RbZn2(BO3)Cl2 (space group No. 155), Cl on the O site | hybrid DFT (HSE06) | (-/+) defect level above the top of the valence band: 4.00 eV | (-/+) defect level below the bottom of the conduction band: 1.60 eV
Ag3P11 (space group No. 8), H at an interstitial site | r²SCAN with HSE06 band edges | (-/+) defect level above the top of the valence band: 0.72 eV | (-/+) defect level below the bottom of the conduction band: 0.72 eV
ordered GaAs0.75P0.25 (space group No. 215), P on the Ga site | hybrid DFT (HSE06) | (+/2+) defect level above the top of the valence band: 0.86 eV | (+/2+) defect level below the bottom of the conduction band: 0.81 eV | (0/+) defect level above the top of the valence band: 1.00 eV | (0/+) defect level below the bottom of the conduction band: 0.67 eV
AlPS4 (space group No. 112), F substituting for S | r²SCAN+rVV10 with HSE06 band edges | (0/+) defect level above the top of the valence band: 0.77 eV | (0/+) defect level below the bottom of the conduction band: 2.96 eV | (-/0) defect level above the top of the valence band: 1.95 eV | (-/0) defect level below the bottom of the conduction band: 1.78 eV
wurtzite AlN (space group P63mc), Si on Al's site next to interstitial N | hybrid DFT (HSE06) (remark: the host may rearrange around Si_Al–N_i(-2)) | (2-/0) defect level above the top of the valence band: 4.63 eV | (2-/0) defect level below the bottom of the conduction band: 0.97 eV
AgCuHgSiS4 (space group I-4), Li on Hg's site | hybrid DFT (HSE06) | (-/0) defect level above the top of the valence band: 0.06 eV | (-/0) defect level below the bottom of the conduction band: 1.40 eV
La3Ga5SnO14 (space group No. 150), vacancy on the Sn sublattice | r²SCAN with HSE06 band edges (remark: By its imaginary polar vibration the perfect crystal would distort at 0 K, and these numbers are for the undistorted form) | (0/+) defect level above the top of the valence band: 1.32 eV | (0/+) defect level below the bottom of the conduction band: 3.86 eV | (-/0) defect level above the top of the valence band: 1.67 eV | (-/0) defect level below the bottom of the conduction band: 3.50 eV
CuAlSnSe4 (space group I-4), Mg on Al's site | r²SCAN+rVV10 with HSE06 band edges | (-/0) defect level above the top of the valence band: 0.07 eV | (-/0) defect level below the bottom of the conduction band: 1.52 eV
Ba(NO3)Cl (space group No. 62), K substituting for Ba | r²SCAN with HSE06 band edges (remark: further charges may be stable) | (-/0) defect level above the top of the valence band: 1.80 eV | (-/0) defect level below the bottom of the conduction band: 3.10 eV
Li8TaNb7O24 (space group No. 146), vacancy on the O sublattice, Wyckoff position 9b at (0.02, 0.67, 0.22) | hybrid DFT (HSE06) (remark: further charges may be stable) | (+/2+) defect level above the top of the valence band: 3.99 eV | (+/2+) defect level below the bottom of the conduction band: 1.14 eV | (0/+) defect level above the top of the valence band: 4.54 eV | (0/+) defect level below the bottom of the conduction band: 0.59 eV
amorphous Si2N2O, Al on Si's site, mean over sites | DFT (r2SCAN) (remark: the same calculation in HSE06 failed its lab check in oxides; a learned potential made the glass) | (-/0) defect level above the top of the valence band: 0.38 eV
InAl2As3 (space group No. 9), Si substituting for Al, Wyckoff position 4a (0.0, 0.42, 1) | hybrid DFT (HSE06) | (0/+) defect level above the top of the valence band: 2.02 eV | (0/+) defect level below the bottom of the conduction band: 0.01 eV
ordered Mg0.5Hg0.5O (space group No. 166), F substituting for O | r²SCAN with HSE06 band edges | (0/+) defect level above the top of the valence band: 2.02 eV | (0/+) defect level below the bottom of the conduction band: 1.19 eV | (-/0) defect level above the top of the valence band: 2.82 eV | (-/0) defect level below the bottom of the conduction band: 0.39 eV
ordered Mg0.5Cd0.5O (space group No. 166), In substituting for Cd | r²SCAN with HSE06 band edges | (0/+) defect level above the top of the valence band: 2.92 eV | (0/+) defect level below the bottom of the conduction band: 0.02 eV
Ag3AuSeS (space group No. 199), vacancy on the Au sublattice | DD-RSH-CAM | (-/+) defect level above the top of the valence band: 0.45 eV | (-/+) defect level below the bottom of the conduction band: 0.60 eV
ordered Mg0.25Cd0.75Se (space group No. 215), Ni substituting for Mg | r²SCAN+rVV10 with HSE06 band edges | (0/+) defect level above the top of the valence band: 0.36 eV | (0/+) defect level below the bottom of the conduction band: 1.68 eV | (-/0) defect level above the top of the valence band: 1.99 eV | (-/0) defect level below the bottom of the conduction band: 0.05 eV